| Compound | Symmetry | Case | Theory | Remark | Result | measured |
|---|---|---|---|---|---|---|
| Fe$_2$O$_3$ | C2/c, #15 | - | DFT (PBE) | - | calculated density 3.06 g/cm³; energy relative to competing phases 26 meV per atom; atomisation energy per atom 5.10 eV per atom | Fe2O3 (R-3c): cohesive energy 2404.3 kJ/mol (298 K); Fe2O3 (hematite, R-3c): density 5.26 g/cm³ (specific gravity) |
| BaLuAuSe$_3$ | Cmcm, #63 | - | rev-vdW-DF2 | - | total magnetic moment per atom 0.00 μB/atom | - |
| LiSrIrIn$_4$ | P4/mmm, #123 | - | r2SCAN meta-GGA | - | total magnetic moment per atom 0.00 μB/atom | - |
| Ir$_3$Pt | Cmmm, #65 | Zn substituting for Pt, sublattice concentration 1/8 | vdW-DF-cx | doubtful: it includes the strain energy of another functional's geometry | ΔE$_{sub}$ -0.73 eV | - |
| GaAlN$_2$ | P4/nmm, #129 | in the ScAlN$_2$ lattice | optB86b-vdW | - | calculated bandgap energy 1.14 eV | - |
| CuAgAl$_2$S$_4$ | I-4, #82 | - | r2SCAN+D3(BJ) | doubtful: it includes the strain energy of another functional's geometry | formation energy per atom -0.97 eV per atom | - |
| Na$_3$Y$_2$Co$_9$O$_{18}$ | C2/m, #12 | - | r2SCAN meta-GGA | - | atomic volume 10.2 Å^3/atom | - |
| LiScSe$_2$ | P3m1, #156 | element: Li | PET-MAD, harmonic (on a structure that the potential relaxed and DFT didn't) | - | frequency of the softest zone-centre optic mode with a machine-learning interatomic potential (negative when imaginary) 110 cm^-1; MLIP highest zone-center phonon frequency without the non-analytical correction 372 cm^-1; lowest vibrational wavenumber among modes that double the unit cell (machine-learned force field, negative when imaginary) 14 cm^-1; largest imaginary phonon frequency from a machine-learning potential (given as negative, 0 if none) 0 cm^-1; maximum phonon frequency (machine-learning potential) 423 cm^-1; first moment of the normalised phonon DOS from a machine-learned potential 188 cm^-1 | - |
| NiMn4S5 | I4/m | - | r2SCAN+rVV10, averaged at 300 K | - | average hole effective mass 0.44 mₑ | - |
| RbICl | I4/mmm | - | r2SCAN+rVV10 | without LO-TO splitting | maximum zone-center phonon frequency (no LO-TO splitting) 200 cm^-1 | - |
| A15 Nb$_3$Os | - | - | r2SCAN meta-GGA | - | calculated density 11.42 g/cm³; energy relative to competing phases -60 meV per atom; atomisation energy per atom 7.16 eV per atom; D(E$_F$) 0.65 per eV per atom | density 11.59 g/cm³ |
| MnV$_2$O$_7$ | P2$_1$/m, #11 | - | r2SCAN+U | - | calculated density 3.92 g/cm³; energy relative to competing phases 69 meV per atom | - |